C<sub>24</sub>H<sub>32</sub>CuN<sub>4</sub>O<sub>6</sub> (space group P-1), (011)-oriented surface, terminated by 2 H (out of C<sub>2</sub>H<sub>3</sub>), with O, H (out of 3 H), 2 H (out of 3 H), 2 H, C, N, C<sub>2</sub>H (out of C<sub>2</sub>H<sub>3</sub>) and 2 C beneath by r2SCAN+rVV10 => specific surface energy 0.25 J m⁻²